Calculated properties

Crystal	Symmetry	Functional	Result
YSc₂Ga₃N₆	#164	rVV10	volume of the unit cell (Z = 1) 137.1 Å³
BaCu₂GeS₄	#152	LDA	cell volume V (24 atoms) 487.2 Å³
BeBr2	Ibam	rev-vdW-DF2	volume of the unit cell (Z = 4) 312.3 Å³; volume per atom 26.03 Å³
MnPdPtO₆	#163	r2SCAN+rVV10	unit cell volume (Z = 2) 198.9 Å³
C12H10Cl2N2S2	P21/c	r2SCAN+rVV10	unit cell volume (56 atoms) 675.4 Å³
CuAlO2	R-3m	r2SCAN	conventional cell volume (hexagonal axes) 110.7 Å³; number of formula units Z 3
Sr₂Pd₂Sb	#15	r2SCAN	unit cell volume (20 atoms) 502.4 Å³
Mg₃ZnS₄	#156	r2SCAN	unit-cell volume (8 atoms) 174.5 Å³
InGaAsSb	R3m	PET-OMAD-S (machine-learned potential)	cell volume V (hexagonal axes) 343.0 Å³; number of formula units Z 3; volume per atom 28.58 Å³
Ge₂Si	#119	PBEsol	volume of the unit cell (Z = 4) 263.2 Å³
GaSbSTe2	R3m	PBE+D3(BJ)	cell volume V (hexagonal axes, 15 atoms) 389.4 Å³
Zn₂AsN₃	#44	r2SCAN	cell volume 137.6 Å³; number of formula units Z 2
K5AuSn4	I-4	r2SCAN	unit-cell volume (20 atoms) 790.0 Å³
Li₂BaZn₂	#166	r2SCAN	unit cell volume (hexagonal axes, Z = 6) 750.0 Å³
VCu₂	#71	PET-OMat-S (machine-learned potential)	unit cell volume (Z = 2) 73.43 Å³
MAB phase Mn₂AlB₂	-	r2SCAN	unit cell volume (10 atoms) 95.90 Å³
Ca₂MgNSb	#123	MS1	cell volume V 105.7 Å³; number of atoms in the cell 5
InP₃N₄	#8	AM05	unit cell volume (16 atoms) 219.9 Å³
Ca4CdAs	P4/mmm	BEEF-vdW	volume of the conventional unit cell 201.5 Å³; number of atoms in the cell 6
SrPdRhGe₂	#119	PBEsol	cell volume V 188.9 Å³; number of formula units Z 2; volume per atom 18.89 Å³
zinc blende MgSe	-	PBEsol	conventional cell volume 209.2 Å³; number of formula units Z 4
KGa₂Mo₆N₉	#188	r2SCAN	unit cell volume (36 atoms) 433.4 Å³; volume per atom 12.04 Å³
CaPdPtAu₄	#119	HISS+SOC	volume of the unit cell (14 atoms) 258.6 Å³
Pt5Ga	P2/m	PET-OMat-S (machine-learned potential)	cell volume (6 atoms) 92.49 Å³